With PBEsol, we obtain for Rb$_3$KCu$_2$Sb$_2$ in No. 6 a cell volume of 271.6 Å³ and a number of atoms in the cell of 8.
With r2SCAN+rVV10, we obtain for BaZnSn$_2$F$_8$ in No. 2 a cell volume (Z = 1) of 184.0 Å³.